crystal, space group, functional, result, experimental value
C28H30O2S2, P-1, r2SCAN+rVV10 shifted to the HSE06 gap, n_∞ 1.90; electronic part of the relative permittivity (ε_el) 3.60; optical constant n at 589 nm 2.03; birefringence Δn at long wavelengths 0.543; double refraction for 589 nm light 0.777; photon energy at which the direct absorption coefficient reaches 1 μm⁻¹ 1.51 eV, -
Na3Mg(CO3)2Cl, Fd-3, r2SCAN shifted to the HSE06 gap, n_∞ 1.53; electronic part of the relative permittivity (ε_el) 2.34; optical constant n at 589 nm 1.54; ν_d 63; photon energy at which the direct absorption coefficient reaches 1 μm⁻¹ 7.08 eV; computed E_onset − E_g 1.03 eV, "refractive index 1.5117 (northupite, single crystal, at 671 nm, Li line, natural crystals, prism method)"
Bi3F5O2, Pnma, r2SCAN shifted to the HSE06 gap with spin–orbit coupling, n_∞ 2.04; electronic part of the relative permittivity (ε_el) 4.18; optical constant n at 589 nm 2.10; birefringence Δn at long wavelengths 0.046; double refraction for 589 nm light 0.051; ν_d 25, -
C30H48O, P1, r2SCAN+rVV10 shifted to the HSE06 gap, n_∞ 1.64; electronic part of the relative permittivity (ε_el) 2.70; optical constant n at 589 nm 1.66; birefringence Δn at long wavelengths 0.027; double refraction for 589 nm light 0.031; ν_d 59, -
Cl9In2Nb3, C2/m, r2SCAN shifted to the HSE06 gap, n_∞ 2.54; electronic part of the relative permittivity (ε_el) 6.44; optical constant n at 589 nm 2.20; birefringence Δn at long wavelengths 0.016; double refraction for 589 nm light 0.106; photon energy at which the direct absorption coefficient reaches 1 μm⁻¹ 1.48 eV, -
Cu4Hf7S16, R3m, r2SCAN shifted to the HSE06 gap, n_∞ 2.94; electronic part of the relative permittivity (ε_el) 8.66; optical constant n at 589 nm 3.42; birefringence Δn at long wavelengths 0.026; double refraction for 589 nm light 0.034; photon energy at which the direct absorption coefficient reaches 1 μm⁻¹ 1.33 eV, -
Cs2GdTbTe4, P-3m1, r2SCAN+rVV10 shifted to the HSE06 gap, n_∞ 2.49; electronic part of the relative permittivity (ε_el) 6.19; optical constant n at 589 nm 2.81; birefringence Δn at long wavelengths 0.113; double refraction for 589 nm light 0.245; photon energy at which the direct absorption coefficient reaches 1 μm⁻¹ 2.53 eV, -
HgCl2·H2O, Cmc2_1, r2SCAN+rVV10 shifted to the HSE06 gap, n_∞ 1.83; electronic part of the relative permittivity (ε_el) 3.33; optical constant n at 589 nm 1.87; birefringence Δn at long wavelengths 0.164; double refraction for 589 nm light 0.179; ν_d 23, -